First-principles data

## NaInGe2O6 (C2/c), (110) face, slab: large
the study of adsorption in HSE06+D4 (starting from r2SCAN's structures) results
ΔE_ads(OH) at the HSE06-D4 level: 1.93 eV

## MgNiHfTi3O10 (P2/m), (011) face, slab: large
the study of adsorption in HSE06+D4 (starting from r2SCAN's structures) results
ΔE_ads(OH) at the HSE06-D4 level: 1.28 eV